Simulation summary

TlSb (C2/m) | r2SCAN+rVV10 | unscreened plasma energy of free electrons 4.06 eV | least unscreened plasma energy over polarisations 3.06 eV | lowest plasmon 11.78 eV | sunlight absorbed by an opaque piece 45 % | daylight through a 10 nm film 13 % | width of hyperbolic range 0.00 eV
Nb2V3Ga (P63/mmc) | r²SCAN | unscreened plasma energy of free electrons 3.72 eV | lowest plasmon 19.73 eV | plasmonic quality −ε1/ε2 at 633 nm 0.08 | sunlight absorbed by an opaque piece 37 % | daylight through a 10 nm film 18 % | width of hyperbolic range 0.00 eV
LaScMg2Ag4 (R-3m) | r²SCAN | unscreened plasma energy of free electrons 4.22 eV | least unscreened plasma energy over polarisations 3.66 eV | lowest plasmon 10.44 eV | plasmonic quality −ε1/ε2 at 633 nm 0.39 | sunlight absorbed by an opaque piece 37 % | daylight through a 10 nm film 34 %
TiRhGa (P-62m) | r²SCAN | unscreened plasma energy of free electrons 1.72 eV | lowest plasmon 14.26 eV | sunlight absorbed by an opaque piece 44 % | daylight through a 10 nm film 14 % | width of hyperbolic range 0.00 eV | mean interband ε2 from 800 to 2500 nm 31
W2FeB2 (Immm) | r²SCAN | unscreened plasma energy of free electrons 3.42 eV | sunlight absorbed by an opaque piece 41 % | daylight through a 10 nm film 18 % | mean interband ε2 from 800 to 2500 nm 45
ScPdAu6 (C2/m) | r²SCAN | unscreened plasma energy of free electrons 4.92 eV | least unscreened plasma energy over polarisations 4.55 eV | plasmonic quality −ε1/ε2 at 633 nm 0.08 | sunlight absorbed by an opaque piece 39 % | daylight through a 10 nm film 27 % | width of hyperbolic range 0.00 eV
Pd4B (I41/amd) | r²SCAN | unscreened plasma energy of free electrons 5.11 eV | least unscreened plasma energy over polarisations 5.04 eV | plasmonic quality −ε1/ε2 at 633 nm 0.42 | sunlight absorbed by an opaque piece 36 % | daylight through a 10 nm film 26 % | width of hyperbolic range 0.00 eV
Sc5Rh4Pd (P4/mmm) | r²SCAN | unscreened plasma energy of free electrons 4.54 eV | least unscreened plasma energy over polarisations 3.83 eV | lowest plasmon 10.83 eV | plasmonic quality −ε1/ε2 at 633 nm 0.55 | sunlight absorbed by an opaque piece 40 % | daylight through a 10 nm film 48 %
Sr2CuGe2Si (Fmmm) | r²SCAN | unscreened plasma energy of free electrons 1.78 eV | least unscreened plasma energy over polarisations 1.32 eV | lowest plasmon 13.06 eV | sunlight absorbed by an opaque piece 58 % | daylight through a 10 nm film 26 % | width of hyperbolic range 0.00 eV
Ca2IrAl (R3m) | r2SCAN+rVV10 | unscreened plasma energy of free electrons 3.90 eV | lowest plasmon 8.80 eV | sunlight absorbed by an opaque piece 41 % | daylight through a 10 nm film 34 % | width of hyperbolic range 0.00 eV | mean interband ε2 from 800 to 2500 nm 26
Ir3Pt (P4/mmm) | r²SCAN | unscreened plasma energy of free electrons 8.12 eV | least unscreened plasma energy over polarisations 7.33 eV | plasmonic quality −ε1/ε2 at 633 nm 0.82 | sunlight absorbed by an opaque piece 19 % | daylight through a 10 nm film 10 % | width of hyperbolic range 0.00 eV
Sr3Mn2GaO9 (P-3m1) | r2SCAN+U | unscreened plasma energy of free electrons 1.85 eV | least unscreened plasma energy over polarisations 1.78 eV | lowest plasmon 0.92 eV | width of clear window above plasmon 0.95 eV | sunlight absorbed by an opaque piece 78 % | daylight through a 10 nm film 68 %
ScIr2Si (Cmcm) | r²SCAN | unscreened plasma energy of free electrons 3.98 eV | least unscreened plasma energy over polarisations 2.81 eV | lowest plasmon 20.30 eV | sunlight absorbed by an opaque piece 43 % | daylight through a 10 nm film 24 % | width of hyperbolic range 0.00 eV
Sr3Cu2Zn9 (Immm) | r²SCAN | unscreened plasma energy of free electrons 4.88 eV | least unscreened plasma energy over polarisations 3.99 eV | lowest plasmon 10.74 eV | plasmonic quality −ε1/ε2 at 633 nm 0.58 | sunlight absorbed by an opaque piece 31 % | daylight through a 10 nm film 30 %